We ran r²SCAN+SOC on orthorhombic TiTaWAl (space group Pmmm, no. 47) and found that its formation energy from the elements is -0.14 eV atom⁻¹.
When SnGe (space group Cm) is calculated with PET-MAD-S 1.6 (machine-learned potential), the formation energy from the elements is 0.23 eV atom⁻¹.
When trigonal Mn₂Fe(CN)₆ (space group P3̄1m, no. 162) is calculated with r²SCAN, the formation energy from the elements is 0.01 eV atom⁻¹.
When BaMgPt2Al (space group I-4m2) is calculated with LDA, the formation energy from the elements is -0.84 eV atom⁻¹.
We ran r²SCAN on Nd2BiO2 (space group I4/mmm) and found that its formation energy from the elements is -2.82 eV atom⁻¹.
When orthorhombic Sc₆Rh₂Sn (space group Immm, no. 71) is calculated with r²SCAN, the formation energy from the elements is -0.69 eV atom⁻¹.
When cubic RuRhZnSi (space group F4̄3m, no. 216) is calculated with r²SCAN, the formation energy from the elements is -0.59 eV atom⁻¹.
When TlCuSe (P4/nmm) is measured, the formation enthalpy is -81.37 kJ/mol (298 K, EMF). When tetragonal TlCuSe (space group P4/nmm, no. 129) is calculated with rVV10, the formation energy from the elements is -0.19 eV atom⁻¹.
When orthorhombic TaFe₂As₃ (space group Pmc2₁, no. 26) is calculated with r²SCAN+rVV10, the formation energy from the elements is -0.28 eV atom⁻¹.
When α-NaMnO2 (space group C2/m) is calculated with r²SCAN+U+rVV10, the formation energy from the elements is -2.05 eV atom⁻¹.
When Sr3Ca3As4Sb2 (space group P-62m) is calculated with r²SCAN, the formation energy from the elements is -1.23 eV atom⁻¹.
We ran r²SCAN on orthorhombic MnInTiS₃ (space group Cmcm, no. 63) and found that its formation energy from the elements is -1.08 eV atom⁻¹.
When orthorhombic WAlS₄ (space group Cmmm, no. 65) is calculated with SOGGA, the formation energy from the elements is -0.56 eV atom⁻¹.
We ran r²SCAN on trigonal PaCoP (space group P3̄m1, no. 164) and found that its formation energy from the elements is -1.09 eV atom⁻¹.
We ran r²SCAN on triclinic Rb₄CdSi₂O₇ (space group P1̄, no. 2) and found that its formation energy from the elements is -2.27 eV atom⁻¹.
When La4Zn2Ga (space group R-3m) is calculated with r²SCAN, the formation energy from the elements is -0.31 eV atom⁻¹.
When hexagonal Sr₃Al₄Ge₂ (space group P6̄2m, no. 189) is calculated with r²SCAN, the formation energy from the elements is -0.40 eV atom⁻¹.
We ran PET-MAD-S 1.6 (machine-learned potential) on TlSe-type In₀.₅Ga₀.₅Se and found that its formation energy from the elements is -0.61 eV atom⁻¹.
We ran r²SCAN+rVV10 on monoclinic SnAs₂O₅ (space group P2/c, no. 13) and found that its formation energy from the elements is -1.43 eV atom⁻¹.
When Cs2In3Cl5 (space group C2/m) is calculated with r²SCAN+rVV10, the formation energy from the elements is -1.48 eV atom⁻¹.
We ran r²SCAN+rVV10 on orthorhombic GaOBr (space group Pca2₁, no. 29) and found that its formation energy from the elements is -1.59 eV atom⁻¹.
When tetragonal Hf₄TaN₅ (space group I4/m, no. 87) is calculated with r²SCAN, the formation energy from the elements is -1.71 eV atom⁻¹.
When Mg2MoN3 (space group C2/c) is calculated with HSE06, the formation energy from the elements is -0.73 eV atom⁻¹.
When cubic MgCoRuSi (space group F4̄3m, no. 216) is calculated with r²SCAN, the formation energy from the elements is -0.30 eV atom⁻¹.